[r2SCAN+U+rVV10] neptunium titanium chloride NpTiCl6 [#12]: E_hull = 93 meV atom⁻¹, crystal density = 3.90 g/cm³, formation energy per atom including spin-orbit coupling = -2.052 eV/atom
[r2SCAN+U+rVV10] cesium sodium vanadium chloride Cs2NaVCl6 [#225]: E_hull = 0.0 meV atom⁻¹, crystal density = 3.40 g/cm³
[r2SCAN+rVV10] Br5 Cl1 Pb3 [#12]: E_hull = 69 meV atom⁻¹, cohesive energy = 3.06 eV/atom, crystal density = 5.33 g/cm³, formation energy per atom including spin-orbit coupling = -0.963 eV/atom
[DFT (r2SCAN)] K3Rh3NpS8 [R-3m]: E_hull = 47 meV atom⁻¹, cohesive energy = 4.25 eV/atom, crystal density = 4.66 g/cm³, formation energy per atom including spin-orbit coupling = -1.138 eV/atom
[r2SCAN+rVV10] cesium strontium uranium sulfide Cs2SrU3S8 [#160]: E_hull = 42 meV atom⁻¹, cohesive energy = 5.14 eV/atom, crystal density = 4.44 g/cm³, formation energy per atom including spin-orbit coupling = -1.846 eV/atom
[r2SCAN+rVV10] thallium thulium tin bromide TlTmSnBr6 [#149] (remark: 4f levels left out): E_hull = 33 meV atom⁻¹, crystal density = 4.98 g/cm³, formation energy per atom including spin-orbit coupling = -1.389 eV/atom
[r2SCAN+rVV10] lead bismuth selenide Pb7Bi4Se13 [#12]: E_hull = 6 meV atom⁻¹, cohesive energy = 3.36 eV/atom, crystal density = 7.87 g/cm³, formation energy per atom including spin-orbit coupling = -0.462 eV/atom [measured: density 7.96 g/cm³ (monoclinic, single crystal, 298 K, calculated from X-ray cell, X-ray diffraction)]
[r2SCAN+rVV10] Rb2LiTlBr5 [Cmc21]: E_hull = 55 meV atom⁻¹, cohesive energy = 2.93 eV/atom, crystal density = 4.42 g/cm³, formation energy per atom including spin-orbit coupling = -1.463 eV/atom